Simulation summary

1. L21 Ni2ZnGe: r2SCAN meta-GGA ρ_calc 8.99 g/cm^3, E_hull (compound itself excluded from the hull) 49 meV per atom, cohesive energy of the solid 3.87 eV/atom, density of states at the Fermi energy 0.44 per eV per atom
2. Lu3Ni2Pb4 (space group P-6): r2SCAN meta-GGA ρ_calc 11.96 g/cm^3, E_hull (compound itself excluded from the hull) 99 meV per atom, cohesive energy of the solid 4.04 eV/atom, density of states at the Fermi energy 0.58 per eV per atom